Task: estimate the MACE-MPA-0 (machine-learned potential) result for trigonal K3NaMoWO8 (P3m1).
Answer: volume of the conventional unit cell 260.4 Å³, number of formula units Z 1 and volume per atom 18.60 Å³